Calculated properties

Compound	Symmetry	Theory	Result
Mn7YO12	Im-3, no. 204	r2SCAN	conventional cell volume (40 atoms) 405.6 Å³
VZr2HfO8	I-42m, no. 121	PBEsol	unit cell volume (Z = 2) 259.3 Å³
wurtzite Si0.5Ge0.5	-	PET-MAD-S 1.6 (machine-learned potential)	unit cell volume (4 atoms) 85.63 Å³
copper(I) selenide	Pn-3m, no. 224	PBEsol	unit cell volume 139.6 Å³; number of formula units Z 2; volume per atom 23.27 Å³